Calculated properties

PET-OMat-S (machine-learned potential) run on Pt2Mg3Ag3 [R-3m], 1 + 1 superlattice finished: shear modulus (Hill average) = 37.78 GPa, Young's modulus (Hill average) = 100.0 GPa, Poisson's ratio (Hill average) = 0.324, longitudinal speed of sound in a polycrystal = 3.903 km/s, transverse speed of sound in a polycrystal = 1.992 km/s, elastic Debye temperature = 257.6 K
r2SCAN run on ScAlO3 (scandium aluminate) [P21/m, No. 11], (100)-plane biaxial strain: +1.5% finished: lattice constant a = 5.097 Å, lattice constant b = 3.284 Å, lattice constant c = 7.546 Å, density = 3.317 g/cm³, mean distance to the nearest neighbour = 1.854 Å, shortest distance from O to its first shell of neighbours = 1.759 Å; vs lab value: unstrained ScAlO3 (perovskite, Pnma): density 4.28 g/cm³
r2SCAN+SOC run on C14H9ClN4O2 [P21, No. 4] finished: r2SCAN gap with the coupling = 2.17 eV
r2SCAN+rVV10 run on HgC12N6H8Cl2 [P-1, No. 2] finished: elastic constant (C24) = 2.6 GPa, elastic constant (C25) = -0.7 GPa, elastic constant (C26) = 0.2 GPa, elastic constant (C34) = 1.8 GPa, elastic constant (C35) = -1.9 GPa, elastic constant (C36) = -1.9 GPa
HSE12 run on SnCl2 [C2/m], sheet, 2 layers finished: surface electron affinity = 3.39 eV
r2SCAN-L run on MgSnAs2O8 [C2/m, No. 12], cell parameters taken from MgSnP2O8 (remark: doubtful) finished: hole mass (harmonic mean over directions) = 1.765 m_e
r2SCAN+rVV10 run on BaFe2Se3 [Pm, No. 6], absolute temperature 300 K finished: cubic forces at classical thermal displacements percent of harmonic = 22, four phonon percent of heat carrying phonons scattering = 24, tunnelling percent of conductivity = 33
r2SCAN+U run on Sr2FeNbO6 (strontium iron niobate) [P21/c, No. 14] finished: rms displacement along one axis at 298 K (Sr) = 0.086 Å, rms displacement along one axis at 298 K (Fe) = 0.063 Å, rms displacement along one axis at 298 K (Nb) = 0.057 Å, rms displacement along one axis at 298 K (O) = 0.092 Å
r2SCAN with HSE06 band edges run on palmierite-type strontium phosphate, Li at the Sr position, 6c site (0, 0, 0.21) (remark: further charges may be stable) finished: zero phonon line (electron capture at charge 0) = 6.06 eV, relaxation energy (electron capture at charge 0) = 1.79 eV, mean phonon energy (electron capture at charge 0) = 68 meV, lower bound on the Huang Rhys factor (electron capture at charge 0) = 26.3, classical barrier to nonradiative capture (electron capture at charge 0) = 2.55 eV, emission peak if radiative (electron capture at charge 0) = 4.27 eV
r2SCAN+rVV10 run on Sr(111) on ThO2(110) (remark: this method failed a lab check: a work of adhesion's change between two substrates) finished: work of separation = 1.04 J/m², work of adhesion (at most twice the metal's surface energy) = 0.86 J/m², contact angle = 0 degrees
HSE06 run on BaMgAuZn [R3m, No. 160], neutral Au vacancy, calculated in a cell of 32 atoms finished: density of states within about 0.4 eV of the Fermi level = 0.520 states/eV per atom
r2SCAN run on CaCuIn3 [I4mm, No. 107] finished: plasma frequency = 5.89 eV, rms Fermi velocity = 9.14 ×10⁵ m/s, resistivity times mean free path = 13.4 ×10⁻¹⁶ Ω m², lowest plasma frequency = 5.40 eV, highest plasma frequency = 6.12 eV, resistivity times mean free path along best axis = 12.9 ×10⁻¹⁶ Ω m²
r2SCAN run on NiRuRh [Imm2, No. 44] finished: plasma frequency = 5.68 eV, rms Fermi velocity = 3.98 ×10⁵ m/s, resistivity times mean free path = 6.49 ×10⁻¹⁶ Ω m², lowest plasma frequency = 5.11 eV, highest plasma frequency = 6.34 eV, resistivity times mean free path along best axis = 5.50 ×10⁻¹⁶ Ω m²
r2SCAN+SOC run on UTcC2 [Pnma, No. 62], N at the C position (next to 2 Tc and 4 U), 12.5% N substitution finished: density of states within about 0.4 eV of the Fermi level = 1.157 states/eV per atom
r2SCAN run on YbPt2Si2 [I4/mmm, No. 139] finished: width of hyperbolic range = 0.00 eV, mean interband ε2 from 800 to 2500 nm = 39
SevenNet-l3i5 (machine-learned potential) run on CaTaNO2 [P4mm] finished: elastic constant C44 = 37.54 GPa, Poisson's ratio (Hill average) = 0.310, longitudinal speed of sound in a polycrystal = 4.950 km/s, transverse speed of sound in a polycrystal = 2.597 km/s, elastic Debye temperature = 362.7 K
r2SCAN run on YGa3 [P63/mmc, No. 194] finished: net moment = 0.00 μB/atom
r2SCAN run on VFe4Sn [F-43m, No. 216] finished: electrons per atom (filled shells, V 3d) = 3.9, band centre from the Fermi level (filled shells, V 3d) = -2.02 eV, electrons per atom (filled shells, Fe 3d) = 6.7, band centre from the Fermi level (filled shells, Fe 3d) = -2.76 eV, electrons per atom (filled shells, Sn 5s) = 1.4, band centre from the Fermi level (filled shells, Sn 5s) = -8.63 eV
r2SCAN run on Sc2SeS [R3m, No. 160] finished: shear modulus = 62 GPa, Young's modulus = 154 GPa
r2SCAN run on ZnGaAl4 [Cmcm, No. 63] finished: electrons per atom (filled shells, Zn 3d) = 9.9, band centre from the Fermi level (filled shells, Zn 3d) = -7.90 eV, electrons per atom (filled shells, Ga 4s) = 1.2, band centre from the Fermi level (filled shells, Ga 4s) = -5.71 eV, electrons per atom (filled shells, Ga 4p) = 2.0, band centre from the Fermi level (filled shells, Ga 4p) = -3.61 eV
r2SCAN run on BaSrMgS2I2 [I4mm, No. 107] finished: volume = 30.9 Å³/atom
r2SCAN run on SrCdP4O12 [P21/c, No. 14] finished: field gradient Vzz (Sr) = 6.32 ×10²¹ V/m², field gradient's asymmetry (Sr) = 0.41, quadrupole coupling size (Sr) = 46.6 MHz, highest NQR line (Sr) = 7.66 MHz, field gradient Vzz (Cd) = -5.81 ×10²¹ V/m², field gradient's asymmetry (Cd) = 0.49
r2SCAN run on Sc2CSe [P63/mmc, No. 194] finished: shear modulus = 89 GPa, Young's modulus = 215 GPa
r2SCAN run on Y3Re2O10 [C2/m] finished: distance to the next valence band of its spin = 0.81 eV